DFT results

## cubic Ca$_{2}$AuP (calcium gold phosphide) in Fm$\bar{3}$m
PET-MAD-S 1.6 (machine-learned potential) results
longitudinal sound velocity v$_{l}$ (polycrystalline): 4.078 km s⁻¹
transverse elastic wave velocity in the polycrystal: 2.323 km s⁻¹
Θ$_{D}$ (elastic): 272.1 K

## monoclinic AlGaPSb in Pm
PET-OMAD-S (machine-learned potential) results
longitudinal sound velocity v$_{l}$ (polycrystalline): 4.964 km s⁻¹
transverse elastic wave velocity in the polycrystal: 2.758 km s⁻¹
Θ$_{D}$ (elastic): 316.6 K

## cubic intermetallic ScNbAl$_{4}$ in F$\bar{4}$3m
DFT (PBEsol) results
longitudinal sound velocity v$_{l}$ (polycrystalline): 7.786 km s⁻¹
transverse elastic wave velocity in the polycrystal: 4.873 km s⁻¹
Θ$_{D}$ (elastic): 627.4 K

## tetragonal intermetallic HfPtMn in I4mm
DFT (r2SCAN) results
longitudinal sound velocity v$_{l}$ (polycrystalline): 4.024 km s⁻¹
transverse elastic wave velocity in the polycrystal: 2.087 km s⁻¹
Θ$_{D}$ (elastic): 270.6 K

## orthorhombic intermetallic Ni$_{6}$SnPb in Cmmm
hybrid DFT (HSE06) results
longitudinal sound velocity v$_{l}$ (polycrystalline): 4.741 km s⁻¹
transverse elastic wave velocity in the polycrystal: 2.260 km s⁻¹
Θ$_{D}$ (elastic): 322.9 K

## ScTaMoIr in F-43m
PET-OMat-S (machine-learned potential) results
longitudinal sound velocity v$_{l}$ (polycrystalline): 4.885 km s⁻¹
transverse elastic wave velocity in the polycrystal: 2.530 km s⁻¹
Θ$_{D}$ (elastic): 329.8 K

## CdRuPdIn in F-43m
PET-OMat-S (machine-learned potential) results
longitudinal sound velocity v$_{l}$ (polycrystalline): 4.424 km s⁻¹
transverse elastic wave velocity in the polycrystal: 2.231 km s⁻¹
Θ$_{D}$ (elastic): 288.4 K

## Lu5Sc3C6 in P1
DFT (PBEsol) results
longitudinal sound velocity v$_{l}$ (polycrystalline): 4.526 km s⁻¹
transverse elastic wave velocity in the polycrystal: 2.488 km s⁻¹
Θ$_{D}$ (elastic): 339.5 K

## orthorhombic AlGa$_{3}$Sb$_{2}$Bi$_{2}$ in Fmm2
DFT (PBEsol) results
longitudinal sound velocity v$_{l}$ (polycrystalline): 3.624 km s⁻¹
transverse elastic wave velocity in the polycrystal: 2.040 km s⁻¹
Θ$_{D}$ (elastic): 217.0 K

## cubic Ti$_{4}$Pt$_{4}$Si$_{3}$Ge in P$\bar{4}$3m
DFT (LDA) results
longitudinal sound velocity v$_{l}$ (polycrystalline): 5.460 km s⁻¹
transverse elastic wave velocity in the polycrystal: 2.774 km s⁻¹
Θ$_{D}$ (elastic): 364.2 K

## orthorhombic SrMn$_{2}$Si$_{2}$ (strontium manganese silicide) in Fmmm
DFT (r2SCAN) results
longitudinal sound velocity v$_{l}$ (polycrystalline): 5.773 km s⁻¹
transverse elastic wave velocity in the polycrystal: 3.622 km s⁻¹
Θ$_{D}$ (elastic): 440.4 K

## cubic intermetallic PdCu$_{7}$ in Fm$\bar{3}$m
GFN1-xTB (tight binding) results
longitudinal sound velocity v$_{l}$ (polycrystalline): 3.717 km s⁻¹
transverse elastic wave velocity in the polycrystal: 1.661 km s⁻¹
Θ$_{D}$ (elastic): 231.9 K

## cubic intermetallic Ti$_{2}$TaSn in Fm$\bar{3}$m
MACE-MPA-0 (machine-learned potential) results
longitudinal sound velocity v$_{l}$ (polycrystalline): 4.868 km s⁻¹
transverse elastic wave velocity in the polycrystal: 2.426 km s⁻¹
Θ$_{D}$ (elastic): 314.8 K

## tetragonal intermetallic V$_{2}$CrCo in P4/mmm
DFT (PBEsol) results
longitudinal sound velocity v$_{l}$ (polycrystalline): 6.708 km s⁻¹
transverse elastic wave velocity in the polycrystal: 3.248 km s⁻¹
Θ$_{D}$ (elastic): 478.7 K

## cubic Ti$_{6}$Ga$_{2}$Se (titanium gallium selenide) in Fm$\bar{3}$m
MACE-MPA-0 (machine-learned potential) results
longitudinal sound velocity v$_{l}$ (polycrystalline): 5.268 km s⁻¹
transverse elastic wave velocity in the polycrystal: 2.314 km s⁻¹
Θ$_{D}$ (elastic): 297.1 K

## cubic ordered Ba$_{0.5}$Sr$_{0.5}$ in Pm$\bar{3}$m
PET-OMAD-S (machine-learned potential) results
longitudinal sound velocity v$_{l}$ (polycrystalline): 2.292 km s⁻¹
transverse elastic wave velocity in the polycrystal: 1.292 km s⁻¹
Θ$_{D}$ (elastic): 112.3 K

## cubic UPd4Sn in F-43m
MACE-MPA-0 (machine-learned potential) results
longitudinal sound velocity v$_{l}$ (polycrystalline): 3.890 km s⁻¹
transverse elastic wave velocity in the polycrystal: 1.667 km s⁻¹
Θ$_{D}$ (elastic): 212.2 K

## monoclinic RbAg$_{2}$AuSe$_{2}$ (rubidium silver gold selenide) in C2/m
SG4 results
longitudinal sound velocity v$_{l}$ (polycrystalline): 1.896 km s⁻¹
transverse elastic wave velocity in the polycrystal: 1.124 km s⁻¹
Θ$_{D}$ (elastic): 119.8 K

## cubic intermetallic ZrRuCo$_{4}$ in F$\bar{4}$3m
SevenNet-0 (machine-learned potential) results
longitudinal sound velocity v$_{l}$ (polycrystalline): 5.230 km s⁻¹
transverse elastic wave velocity in the polycrystal: 2.397 km s⁻¹
Θ$_{D}$ (elastic): 344.0 K

## HfNiCuIn in F-43m
PET-OMat-S (machine-learned potential) results
longitudinal sound velocity v$_{l}$ (polycrystalline): 4.282 km s⁻¹
transverse elastic wave velocity in the polycrystal: 2.156 km s⁻¹
Θ$_{D}$ (elastic): 286.8 K